First-principles data

compound, space group, functional, result
triclinic FeTiF6, #2, r²SCAN+U, mean phonon frequency ⟨ω⟩ for Fe atoms 212 cm^-1; mean phonon frequency ⟨ω⟩ for Ti atoms 364 cm^-1; mean phonon frequency ⟨ω⟩ for F atoms 288 cm^-1
cubic Dy4CrGa12, #229, DFT (r2SCAN), mean phonon frequency ⟨ω⟩ for Dy atoms 106 cm^-1; mean phonon frequency ⟨ω⟩ for Cr atoms 197 cm^-1; mean phonon frequency ⟨ω⟩ for Ga atoms 136 cm^-1
Sr3InCrO6, R-3c, r²SCAN+U, mean phonon frequency ⟨ω⟩ for Sr atoms 148 cm^-1; mean phonon frequency ⟨ω⟩ for In atoms 172 cm^-1; mean phonon frequency ⟨ω⟩ for Cr atoms 324 cm^-1; mean phonon frequency ⟨ω⟩ for O atoms 384 cm^-1
CdBeS2, P-4m2, DFT (r2SCAN), mean phonon frequency ⟨ω⟩ for Cd atoms 107 cm^-1; mean phonon frequency ⟨ω⟩ for Be atoms 430 cm^-1; mean phonon frequency ⟨ω⟩ for S atoms 267 cm^-1
tetragonal KCdSb, #129, r²SCAN+rVV10, mean phonon frequency ⟨ω⟩ for K atoms 110 cm^-1; mean phonon frequency ⟨ω⟩ for Cd atoms 84 cm^-1; mean phonon frequency ⟨ω⟩ for Sb atoms 95 cm^-1
O3-NaScO2, R-3m, DFT (r2SCAN), mean phonon frequency ⟨ω⟩ for Na atoms 217 cm^-1; mean phonon frequency ⟨ω⟩ for Sc atoms 291 cm^-1; mean phonon frequency ⟨ω⟩ for O atoms 411 cm^-1
tetragonal Sr2CuRhO6, #87, DFT (r2SCAN), mean phonon frequency 287 cm^-1; Debye temperature from the mean lattice vibrational frequency 551 K; largest frequency gap in the phonon band structure 0 cm^-1; zero-point energy (ZPE) 53.4 meV/atom; mass-specific isochoric heat capacity at 298 K 0.475 J g⁻¹ K⁻¹
monoclinic LiBeN, #14, DFT (r2SCAN), mean phonon frequency ⟨ω⟩ for Li atoms 419 cm^-1; mean phonon frequency ⟨ω⟩ for Be atoms 672 cm^-1; mean phonon frequency ⟨ω⟩ for N atoms 551 cm^-1